Computed values

We ran DFT-r2SCAN on CsMn₂TeF₃ (space group No. 119) (remark: not an altermagnet) and found that its current spin polarization along the optimal direction is 0.00 %, its maximum altermagnetic splitting ΔE_max is 0.00 eV and its avg. altermagnetic splitting ΔE_avg is 0.000 eV.

When Ni₃O₄ (space group No. 65) is calculated with r2SCAN+U (remark: not an altermagnet), the current spin polarization along the optimal direction is 0.00 %, the maximum altermagnetic splitting ΔE_max is 0.00 eV and the avg. altermagnetic splitting ΔE_avg is 0.000 eV.